Simulation summary

compound  symmetry  system  theory  remark  result
CuGaSiTe4  I-4  -  HSE06  -  theoretical smallest valence-to-conduction band separation at the same k-point 2.00 eV
Co2Cu2Ni  P-1  P-1-ordered, unlike-pair fraction 50%  HSE06  doubtful: it includes the strain energy of another functional's geometry  ΔE relative to the C2/m configuration -23.08 meV per atom